DFT results

* RbMgH2F in P4/mmm: LDA unit cell volume (5 atoms) 63.56 Å³
* orthorhombic ordered MgSe₀.₂₅Te₀.₇₅ in Pmn2₁, No. 31: SCAN+rVV10 unit cell volume 501.2 Å³, number of atoms in the cell 16
* ScAlV2O8 in I-4m2: HSE06 unit cell volume 261.8 Å³, number of formula units Z 2
* monoclinic Rb₂SBr₄I₂ in C2/m, No. 12: MACE-MPA-0 (machine-learned potential) unit cell volume (Z = 2) 681.5 Å³, volume per atom 37.86 Å³
* monoclinic Ni₂CoPt₆Zn₃ in C2/m, No. 12: GAM unit cell volume 341.0 Å³, number of formula units Z 2
* monoclinic C₄H₇I₂NS₂ in Cc, No. 9: r²SCAN+D3(BJ) unit cell volume 953.1 Å³, number of formula units Z 4
* tetragonal PtW in P4/mmm, No. 123: r²SCAN unit cell volume (2 atoms) 30.69 Å³
* zinc-blende GaN in F-43m: LDA unit cell volume 92.04 Å³, number of atoms in the cell 8
* Fe2O3 in C2/m: r²SCAN+U+rVV10 unit cell volume (20 atoms) 221.4 Å³
* orthorhombic GaFe₃Cr₂Ge in Cmmm, No. 65: r²SCAN unit cell volume 366.8 Å³, number of formula units Z 4
* tetragonal AgHBr₂ in I4/mcm, No. 140: HSE06 unit cell volume (16 atoms) 340.9 Å³
* C25H23NS in C2: rVV10 unit cell volume (200 atoms) 1850 Å³